Calculated properties

When rhombohedral Sc12NbC7 in R-3, No. 148 is calculated with r2SCAN meta-GGA, the bulk modulus K is 106 GPa. When monoclinic CaSc5Se6 in C2/m, No. 12 is calculated with r2SCAN meta-GGA, the spectral reflectance R(λ) at 450 nm is 8 %, the spectral reflectance R(λ) at 550 nm is 19 %, the spectral reflectance R(λ) at 633 nm is 51 % and the spectral reflectance R(λ) at 650 nm is 55 %. We ran r²SCAN shifted to the HSE06 gap on orthorhombic Nd3TaO7 in Cmcm, No. 63 (remark: 4f levels left out) and found that its threshold energy for direct absorption of 1 per micrometer is 5.33 eV, its calculated blueshift of the absorption onset from the bandgap is 0.36 eV, its threshold energy for direct absorption of 10 per micrometer is 5.69 eV, its coefficient of direct absorption for 589 nm light is 0.00 per μm and its ideal solar cell efficiency for a 0.5 μm thick absorber with direct absorption only is 0.0 %. When rhombohedral CsGeAt3 in R3m, No. 160 is calculated with HSE06 hybrid DFT, the calculated band gap Eg is 0.84 eV. When hexagonal Mg2Co3O8 in P63mc, No. 186 is calculated with r²SCAN+U, the mean Mg Bader volume is 4.8 Å^3, the mean Co Bader volume is 6.7 Å^3 and the mean O Bader volume is 12.2 Å^3. When hole-type charge carriers in rhombohedral Ba3In(BO3)3 in R-3, No. 148 is calculated with r²SCAN + spin-orbit coupling (remark: The holes are so heavy that they may hop rather than move in bands, which the calculation assumes), the Seebeck coefficient α for a doping density of 1e+18/cm³ at 900 K is 845 uV/K, the Seebeck coefficient α for a doping density of 1e+19/cm³ at 900 K is 647 uV/K, the Seebeck coefficient α for a doping density of 1e+20/cm³ at 900 K is 448 uV/K and the Seebeck coefficient α for a doping density of 1e+21/cm³ at 900 K is 247 uV/K. When tetragonal Sr2Ir3ZnGe4 in P-4m2, No. 115 is calculated with r2SCAN meta-GGA, the calculated band gap Eg is 0.00 eV. When BeCdSeTe in Cc is calculated with HISS (remark: doubtful: it includes the strain energy of another functional's geometry), the ΔH_mix relative to Be2SeTe (I-42d) and Cd2SeTe (I-42d) is 27.80 meV atom⁻¹. When a molybdenum dopant on a tungsten site (Mo_{W}) in tetragonal ZrWCoSi2 in I-4m2, No. 119 (1 in every 5 substituted) is calculated with rev-vdW-DF2, the density of states within about 0.4 eV of the Fermi energy is 0.899 states/eV per atom, the degree of spin polarisation around EF is -17.52 %, the net spin magnetic moment per cell is 5.261 μB and the largest on-site spin moment is 0.798 μB. We ran r2SCAN meta-GGA on orthorhombic ScNi6Ge6 in Immm, No. 71 and found that its unscreened plasma energy of the conduction electrons is 3.29 eV, its lowest of the three principal unscreened plasma energies is 2.47 eV, its lowest volume plasmon energy Ep is 18.30 eV, its αs (opaque sample) is 46 %, its visible light transmission (VLT) through a 10 nm film is 24 % and its energy width ΔE of the hyperbolic window is 0.00 eV. We ran r2SCAN meta-GGA on Er2Re3Si5 in P4/mnc and found that its mean Bader effective charge QB of Er is 1.62 e, its mean Bader effective charge QB of Re is -0.85 e and its mean Bader effective charge QB of Si is -0.14 e. When monoclinic Re2NS2Cl11 in C2/c, No. 15 is calculated with r²SCAN+rVV10, the Curie-Weiss temperature θCW is -286 K. We ran r2SCAN meta-GGA on trigonal Ni2Ga2Ge in P-3m1, No. 164 and found that its 4s orbital population per Ge atom (occupied states) is 1.4, its occupied Ge 4s band center relative to the Fermi level is -9.74 eV, its 4p orbital population per Ge atom (occupied states) is 2.8 and its occupied Ge 4p band center relative to the Fermi level is -4.85 eV. When P-62m Pt2Ge(10-11) on P63mc AlN(10-10) is calculated with r²SCAN+rVV10 (remark: this method failed a lab check: work of separation), the ideal work of separation is 2.39 J/m². We ran r²SCAN+rVV10 on SnS2 monolayer contacted by Ti3C2Cl2 and found that its unrelaxed separation energy per unit area is 0.233 J/m², its interfacial separation d_int is 3.362 Å, its contact work function is 4.504 eV and its ΔE_vac on adding the sheet is 0.697 eV. When a tetragonal Sr3SiO5(100)/triclinic HfZrO4(101) [baddeleyite (-101)] heterostructure is calculated with r²SCAN+rVV10 with HSE06 band edges, the valence band lineup (Sr3SiO5 measured from HfZrO4) is 0.986 eV and the conduction band lineup (Sr3SiO5 measured from HfZrO4) is 1.23 eV. We ran r²SCAN+U on tetragonal CuCoF4 in I4/mcm, No. 140 and found that its Cu–F nearest-neighbor distance is 1.91 Å and its Co–F nearest-neighbor distance is 2.17 Å. We ran HSE06 hybrid DFT on triclinic C28H34 in P-1, No. 2 and found that its calculated direct gap Eg^dir is 3.92 eV and its calculated SOC-corrected band gap is 3.86 eV. We ran HSE06 hybrid DFT on LiBaCeCl6 in P-31c and found that its largest sphere-integrated Ce moment magnitude is 0.98 μB. When monoclinic BaNdInO4 in P21/c, No. 14 is calculated with r2SCAN meta-GGA, the ω_max is 668 cm^-1, the centroid of the phonon DOS is 261 cm^-1, the Debye temperature θD from the average phonon frequency is 501 K, the width of the largest phonon bandgap is 0 cm^-1, the zero-point energy is 48.6 meV atom⁻¹ and the heat capacity per unit mass at constant volume and 298 K is 0.323 J g⁻¹ K⁻¹. Experiment gives SrCu2O2 (I41/amd) a band gap of 3.3 eV (298 K). We ran HSE06 hybrid DFT on tetragonal SrCu2O2 in I41/amd, No. 141 and found that its calculated band gap Eg is 3.23 eV. We ran r2SCAN meta-GGA on tetragonal LaIrIn5 in P4/mmm, No. 123 and found that its bulk modulus K is 77 GPa. We ran r2SCAN meta-GGA on orthorhombic LaRu2GeC in Cmcm, No. 63 and found that its La 5d partial density of states at the Fermi level per eV per La atom is 0.45, its La 4f partial density of states at the Fermi level per eV per La atom is 0.054, its Ru 4d partial density of states at the Fermi level per eV per Ru atom is 0.76, its Ge 4s partial density of states at the Fermi level per eV per Ge atom is 0.029, its Ge 4p partial density of states at the Fermi level per eV per Ge atom is 0.23 and its C 2p partial density of states at the Fermi level per eV per C atom is 0.14. We ran GGA-PBEsol on Ba2Ga4Te3Se5 in Pm and found that its polycrystalline P-wave velocity is 3.042 km s⁻¹, its polycrystalline shear wave velocity is 1.721 km s⁻¹ and its Debye temperature derived from elastic moduli is 182.6 K.